Computed values

stannite CdCu2GeTe4 / r2SCAN+rVV10 / heat capacity at constant pressure (T = 300 K) 194.4 J/(mol K) / heat capacity per unit mass at room temperature 0.237 J/g·K
GeV2S5 (P-4m2) / PET-OMat, harmonic, on a structure that the potential relaxed and DFT didn't / MLIP ratio of the top to the bottom of the first phonon gap (1 if gapless) 1 / zero-point vibrational energy (ZPVE) from a machine-learning interatomic potential 44.0 meV per atom / vibrational entropy at 298 K from a machine-learning potential 213.6 J/(mol K)
Ca2Au7Ga2 (C2/m) / r2SCAN / energy above the ground-state hull 75 meV per atom / E_coh 3.56 eV per atom / density of states at the Fermi energy 0.34 per eV per atom / bare electronic specific heat coefficient γ 8.8 mJ/(mol K²) / density 11.72 g/cc / heat of formation with spin-orbit effects included -0.496 eV per atom
Ga2In3Mg3 (C2/m, #12) / r2SCAN / energy above the ground-state hull 81 meV per atom / E_coh 2.31 eV per atom / density of states at the Fermi energy 0.38 per eV per atom / bare electronic specific heat coefficient γ 7.12 mJ/(mol K²) / density 5.35 g/cc